PtF4 [I41md] by PBEsol (remark: doubtful: two programs disagree under PBEsol) => volume of the conventional unit cell 260.0 Å³, number of formula units Z 4, volume per atom 13.00 Å³
ZnSnN2 [Pmn21, No. 31] by SevenNet-l3i5 (machine-learned potential) => volume of the conventional unit cell (Z = 2) 113.0 Å³
AgSnCrSe3 [Cmcm, No. 63] by PET-OMat-S (machine-learned potential) => volume of the conventional unit cell (24 atoms) 584.2 Å³
LiCrTe2 [P-3m1, No. 164] by r²SCAN => volume of the conventional unit cell (Z = 1) 94.24 Å³
La17CmO24Cl6 [P2/m, No. 10] by r²SCAN => volume of the conventional unit cell (48 atoms) 931.7 Å³
Fe2GaSi [P-6m2, No. 187] by MACE-MPA-0 (machine-learned potential) => volume of the conventional unit cell (Z = 3) 168.1 Å³
zircon-type ZrSiO4 by r²SCANh => volume of the conventional unit cell 260.9 Å³, number of atoms in the cell 24
Rb4Mg3MnF12 [R-3m, No. 166] by PBE+U => volume of the conventional unit cell (hexagonal axes) 941.4 Å³, number of formula units Z 3
Mg2Pb2SbPAs2 [P1, No. 1] by r²SCAN => volume of the conventional unit cell (16 atoms) 480.7 Å³
In3AlP3As [Amm2, No. 38] by BEEF-vdW => volume of the conventional unit cell (16 atoms) 414.0 Å³
antifluorite Li2O by r²SCAN => volume of the conventional unit cell (Z = 4) 95.32 Å³, volume per atom 7.943 Å³
Cu2InGaSe4 [I-4] by r²SCAN => volume of the conventional unit cell (16 atoms) 371.1 Å³, volume per atom 23.19 Å³
PbGe2Si2 [Imm2, No. 44] by r²SCAN+SOC => volume of the conventional unit cell (20 atoms) 493.0 Å³
Ga2NAs [P3m1] by PBE+D3 => volume of the conventional unit cell (Z = 1) 67.95 Å³, volume per atom 16.99 Å³
GeSn3O8 [Cmmm, No. 65] by rev-vdW-DF2 => volume of the conventional unit cell 287.1 Å³, number of formula units Z 2
TiS2 [P-3m1, No. 164] by PBE+D3(BJ) => volume of the conventional unit cell (Z = 1) 53.88 Å³
YAuGe [P63mc, No. 186] by BEEF-vdW => volume of the conventional unit cell (6 atoms) 129.3 Å³
In3Al2P3As2 [R3m, No. 160] by PET-OMat-S (machine-learned potential) => volume of the conventional unit cell (hexagonal axes) 757.1 Å³, number of formula units Z 3
H2ZrMoO6 [R-3, No. 148] by PET-OMAD-S (machine-learned potential) => volume of the conventional unit cell (hexagonal axes) 270.0 Å³, number of atoms in the cell 30, volume per atom 9.000 Å³
In2AsAlSb4 [Pm, No. 6] by PBEsol => volume of the conventional unit cell 259.6 Å³, number of formula units Z 1
Rb2InBiCl6 [R3, No. 146] by CAM-B3LYP => volume of the conventional unit cell (hexagonal axes, 30 atoms) 1113 Å³
Nb4TiMo [P-3m1, No. 164] by PBEsol => volume of the conventional unit cell (6 atoms) 101.0 Å³, volume per atom 16.84 Å³
TiNbGeC [P63mc] by SG4 => volume of the conventional unit cell (Z = 2) 107.7 Å³
SnTi3O8 [P-4, No. 81] by SevenNet-0 (machine-learned potential) => volume of the conventional unit cell 295.6 Å³, number of atoms in the cell 12, volume per atom 24.63 Å³
RbLa2C6O6N6Cl [P63/m, No. 176] by r²SCAN => volume of the conventional unit cell 585.6 Å³, number of formula units Z 2
Ba2LaIn4B4N4 [P-6m2] by PBEsol => volume of the conventional unit cell 304.5 Å³, number of formula units Z 1
LuCr2Ga4 [I4/mmm] by PBEsol => volume of the conventional unit cell (Z = 2) 205.8 Å³
BaSrNi2Zn2Si4 [C222, No. 21] by PBEsol => volume of the conventional unit cell (20 atoms) 352.8 Å³
Pt6Ge2S [P-62m, No. 189] by PBEsol => volume of the conventional unit cell 136.5 Å³, number of atoms in the cell 9, volume per atom 15.17 Å³
AuLiCu2 [P4/mmm, No. 123] by r²SCAN => volume of the conventional unit cell (4 atoms) 52.11 Å³
NbPdGa [I4mm] by SevenNet-l3i5 (machine-learned potential) => volume of the conventional unit cell (Z = 2) 95.84 Å³
BaAg2ZnSi [Imm2] by HSE06 => volume of the conventional unit cell (Z = 2) 230.6 Å³